Computed values

When Cr1 F5 Mn1 [C2/c] is calculated with r2SCAN+U, the bulk modulus is 55 GPa. When WNi9Ga2 [P4/mmm] is calculated with r²SCAN, the absorption of a small sphere in water (400 to 700 nm) is 12 μm²/μm³ and the absorption of a small sphere in water (700 to 1350 nm) is 2.5 μm²/μm³. We ran r²SCAN on TbNi4As2 [P42/mnm] and found that its absorption of a small sphere in water (400 to 700 nm) is 20 μm²/μm³ and its absorption of a small sphere in water (700 to 1350 nm) is 6.6 μm²/μm³. We ran r2SCAN with spin–orbit coupling on mobile holes (h⁺) in Ag1 Sc1 Sr1 Te3 [P21/m] (remark: The undoped crystal's own electrons and holes change the coefficient by 10 μV/K or more up to 10¹⁸ per cm³ at 600 K and up to 10¹⁹ at 900 K, and the second set's often at heavier doping and lower temperature too. Those values hang on the gap, and on giving electrons and holes the same relaxation time. r2SCAN usually makes a gap too narrow. HSE06 gives these bands a gap of 0.81 eV) and found that its Seebeck coefficient at 600 K (doping 1e+18 per cm³) is 336 μV/K, its Seebeck coefficient at 600 K (doping 1e+19 per cm³) is 319 μV/K, its Seebeck coefficient at 600 K (doping 1e+20 per cm³) is 156 μV/K and its Seebeck coefficient at 600 K (doping 1e+21 per cm³) is 54 μV/K.